Simulation summary

D022 titanium trialuminide (I4/mmm) was studied in DFT (LDA), where its conventional cell volume (Z = 2) equals 121.3 Å³.
Within r²SCAN+rVV10, Li2Ag8Pb5Mg5S20 (I-4) is found to have a conventional cell volume (80 atoms) of 1563 Å³.
Within DFT (r2SCAN), HfTi2Al2 (P4/mbm) is found to have a conventional cell volume (10 atoms) of 175.7 Å³.
Within r²SCAN+rVV10, mercuric chloride (P3m1) is found to have a conventional cell volume (Z = 3) of 228.2 Å³.
Hf3NiO (Cmcm) was studied in PET-MAD-S 1.6 (machine-learned potential), where its conventional cell volume equals 308.5 Å³ and its number of atoms in the cell equals 20.
Within DFT-PBE, TaVSi2 (R-3m) is found to have a conventional cell volume (hexagonal axes) of 189.6 Å³, a number of atoms in the cell of 12 and a volume per atom of 15.80 Å³.
NaTlSnO4 (Pnma) was studied in DFT (r2SCAN), where its conventional cell volume (Z = 4) equals 369.0 Å³.
Li2ClF (P4/mmm) was studied in DFT-PBE, where its conventional cell volume equals 52.80 Å³, its number of formula units Z equals 1 and its volume per atom equals 13.20 Å³.
Within DFT (r2SCAN), W2MoGeC4 (P3m1) is found to have a conventional cell volume (8 atoms) of 100.6 Å³.
Within DFT (r2SCAN), strontium zirconate (C2/m) is found to have a conventional cell volume (Z = 4) of 306.8 Å³ and a volume per atom of 15.34 Å³.
Within DFT-PBEsol, CrB3 (R-3m) is found to have a conventional cell volume (hexagonal axes) of 175.4 Å³ and a number of atoms in the cell of 24.
VMnCoGe (P4mm) was studied in MACE-MPA-0 (machine-learned potential), where its conventional cell volume equals 47.80 Å³ and its number of atoms in the cell equals 4.
Within r²SCAN+rVV10, AcSn2Br7 (P21) is found to have a conventional cell volume (20 atoms) of 700.4 Å³ and a volume per atom of 35.02 Å³.
La3MnGaSe7 (P63) was studied in r²SCAN+rVV10, where its conventional cell volume (24 atoms) equals 614.2 Å³ and its volume per atom equals 25.59 Å³.
Within DFT (r2SCAN), Cu2MoO4 (I41/amd) is found to have a conventional cell volume of 2169 Å³, a number of formula units Z of 4 and a volume per atom of 77.47 Å³.
Within HSE06+D3, LaHF2 (R3m) is found to have a conventional cell volume (hexagonal axes) of 156.1 Å³ and a number of formula units Z of 3.
Mg4Zn4S5Se3 (P3m1) was studied in DFT (LDA), where its conventional cell volume equals 346.5 Å³ and its number of formula units Z equals 1.
Within DFT (r2SCAN), Ni2Ga2Sn (P-3m1) is found to have a conventional cell volume (5 atoms) of 75.87 Å³.
BaCuScSe3 (P21/m) was studied in r²SCAN+rVV10, where its conventional cell volume equals 296.3 Å³, its number of formula units Z equals 2 and its volume per atom equals 24.69 Å³.
Within PET-OMat-S (machine-learned potential), V2CrMn (P4/mmm) is found to have a conventional cell volume of 48.39 Å³ and a number of atoms in the cell of 4.
Within r²SCANh, Ca4VO5 (R-3m) is found to have a conventional cell volume (hexagonal axes) of 383.7 Å³, a number of atoms in the cell of 30 and a volume per atom of 12.79 Å³.
Within DFT (r2SCAN), willemite-II silicon nitride is found to have a conventional cell volume (Z = 4) of 267.4 Å³.
Sn2Si2SO7 (Cm) was studied in DFT (r2SCAN), where its conventional cell volume (24 atoms) equals 306.2 Å³.
Within DFT (r2SCAN), ordered W0.8Mo0.2 (I4/m) is found to have a conventional cell volume of 158.5 Å³ and a number of atoms in the cell of 10.
Within PBE+D3(BJ), tungsten trisulfide (P4/nmm) is found to have a conventional cell volume (8 atoms) of 226.5 Å³.
Within r²SCAN+rVV10, Mg3SnP2Se2 (P-4m2) is found to have a conventional cell volume of 202.6 Å³ and a number of formula units Z of 1.
Ni2TiSi (Fm-3m) was studied in DFT (r2SCAN), where its conventional cell volume equals 189.4 Å³ and its number of atoms in the cell equals 16.
Ca2HfS4 (I4/mmm) was studied in optPBE-vdW, where its conventional cell volume (Z = 2) equals 346.0 Å³ and its volume per atom equals 24.72 Å³.
Ba10HgPtV6O24 (P3m1) was studied in r²SCAN+U, where its conventional cell volume equals 722.4 Å³ and its number of formula units Z equals 1.
NaCl-type lutetium bismuthide was studied in DFT-PBEsol, where its conventional cell volume equals 230.8 Å³ and its number of formula units Z equals 4.
Within DFT (LDA), ScNi2Sb (Fm-3m) is found to have a conventional cell volume of 228.5 Å³ and a number of atoms in the cell of 16.
Within CHGNet 0.3.0 (machine-learned potential), Ni2Fe (P2/m) is found to have a conventional cell volume of 65.74 Å³ and a number of atoms in the cell of 6.